Simulation summary

With r²SCAN, we obtain for Ti3Bi2(0001) (R-3m, No. 166) (top layer 2 Bi, then Bi and, on the other side, top layer Bi, then 3 Ti) a mean E_surf of 0.83 J/m^2 and a directionally averaged mean tensile surface stress f of 1.5 N/m. Calculations on the (001) surface of CaLa3Au2 (Pmc21) (ending in La over Ca and, on the other side, ending in La over 2 Au, La and Ca) with r²SCAN yield a mean E_surf of 0.86 J/m^2 and a directionally averaged mean tensile surface stress f of 1.1 N/m. Calculations on ZrCuGe2(001) (P4/nmm, No. 129) (top layer Zr, then Ge and, on the other side, top layer 2 Ge, then Zr) with r²SCAN yield a mean E_surf of 1.81 J/m^2 and a directionally averaged mean tensile surface stress f of -0.2 N/m.